r²SCAN+rVV10 shifted to the HSE06 gap predicts that K4BiNp3S8 (R-3m) has a theoretical onset–gap separation (E_onset − E_gap) of 0.03 eV, a lowest photon energy with direct absorption coefficient α_dir ≥ 10 μm⁻¹ of 1.89 eV, an absorption coefficient at 589 nm from direct transitions of 16 per μm and an ideal PCE at 0.5 μm absorber thickness (direct transitions only) of 29.0 %.

r²SCAN+rVV10 shifted to the HSE06 gap gives MnPS4 (P-1) a theoretical onset–gap separation (E_onset − E_gap) of 0.26 eV, a lowest photon energy with direct absorption coefficient α_dir ≥ 10 μm⁻¹ of 2.25 eV, an absorption coefficient at 589 nm from direct transitions of 5.6 per μm and an ideal PCE at 0.5 μm absorber thickness (direct transitions only) of 24.8 %.

r²SCAN+U shifted to the HSE06 gap gives Rb4CeAc3O8 (R-3m) a theoretical onset–gap separation (E_onset − E_gap) of 1.69 eV, a lowest photon energy with direct absorption coefficient α_dir ≥ 10 μm⁻¹ of 5.68 eV, an absorption coefficient at 589 nm from direct transitions of 0.00 per μm and an ideal PCE at 0.5 μm absorber thickness (direct transitions only) of 2.7 %.

r²SCAN+rVV10 shifted to the HSE06 gap predicts that K2NaInSb2 (Cmce) has a theoretical onset–gap separation (E_onset − E_gap) of 0.12 eV, a lowest photon energy with direct absorption coefficient α_dir ≥ 10 μm⁻¹ of 2.00 eV, an absorption coefficient at 589 nm from direct transitions of 19 per μm and an ideal PCE at 0.5 μm absorber thickness (direct transitions only) of 29.5 %.

r²SCAN shifted to the HSE06 gap predicts that α-AgSbS2 (C2/c) has a theoretical onset–gap separation (E_onset − E_gap) of 0.19 eV, a lowest photon energy with direct absorption coefficient α_dir ≥ 10 μm⁻¹ of 2.65 eV, an absorption coefficient at 589 nm from direct transitions of 0.00 per μm and an ideal PCE at 0.5 μm absorber thickness (direct transitions only) of 14.9 %.

r²SCAN shifted to the HSE06 gap gives Sc3BS6 (Cmc21) a theoretical onset–gap separation (E_onset − E_gap) of 0.20 eV, a lowest photon energy with direct absorption coefficient α_dir ≥ 10 μm⁻¹ of 3.09 eV, an absorption coefficient at 589 nm from direct transitions of 0.00 per μm and an ideal PCE at 0.5 μm absorber thickness (direct transitions only) of 9.8 %.

r²SCAN shifted to the HSE06 gap gives Na3ScNp2S6 (C2/m) a theoretical onset–gap separation (E_onset − E_gap) of 0.34 eV, a lowest photon energy with direct absorption coefficient α_dir ≥ 10 μm⁻¹ of 1.80 eV, an absorption coefficient at 589 nm from direct transitions of 19 per μm and an ideal PCE at 0.5 μm absorber thickness (direct transitions only) of 22.0 %.

r²SCAN shifted to the HSE06 gap+SOC gives Mg2BiH (Pnma) a theoretical onset–gap separation (E_onset − E_gap) of 0.50 eV, a lowest photon energy with direct absorption coefficient α_dir ≥ 10 μm⁻¹ of 1.74 eV, an absorption coefficient at 589 nm from direct transitions of 28 per μm and an ideal PCE at 0.5 μm absorber thickness (direct transitions only) of 15.8 %.

r²SCAN+rVV10 shifted to the HSE06 gap predicts that Cu2Ga2Se7Cl8 (C2/c) has a theoretical onset–gap separation (E_onset − E_gap) of 0.07 eV, a lowest photon energy with direct absorption coefficient α_dir ≥ 10 μm⁻¹ of 3.31 eV, an absorption coefficient at 589 nm from direct transitions of 0.00 per μm and an ideal PCE at 0.5 μm absorber thickness (direct transitions only) of 7.7 %.

r²SCAN+rVV10 shifted to the HSE06 gap predicts that Hg2CdSeS2 (Cmc21) has a theoretical onset–gap separation (E_onset − E_gap) of 0.04 eV, a lowest photon energy with direct absorption coefficient α_dir ≥ 10 μm⁻¹ of 2.30 eV, an absorption coefficient at 589 nm from direct transitions of 9.0 per μm and an ideal PCE at 0.5 μm absorber thickness (direct transitions only) of 26.0 %.

r²SCAN+U shifted to the HSE06 gap predicts that MgCrO3 (Pnma) has a theoretical onset–gap separation (E_onset − E_gap) of 0.15 eV, a lowest photon energy with direct absorption coefficient α_dir ≥ 10 μm⁻¹ of 1.83 eV, an absorption coefficient at 589 nm from direct transitions of 60 per μm and an ideal PCE at 0.5 μm absorber thickness (direct transitions only) of 24.0 %.

r²SCAN shifted to the HSE06 gap gives SrNbO2N (Ima2) a theoretical onset–gap separation (E_onset − E_gap) of 0.01 eV, an absorption coefficient at 589 nm from direct transitions of 7.5 per μm and an ideal PCE at 0.5 μm absorber thickness (direct transitions only) of 33.3 %.